Simulation summary

- Ca4Li2Si4O13 in P-1: DFT (r2SCAN) atomic volume 12.3 Å3/atom
- In5MgCa in P4/mmm: DFT (r2SCAN) atomic volume 26.2 Å3/atom
- CaZn2N2 in P-3m1: BLYP atomic volume 13.1 Å3/atom
- WNbSiC3 in P3m1, under biaxial strain of -1.6% in the (10-10) plane: r2SCAN-L atomic volume 12.2 Å3/atom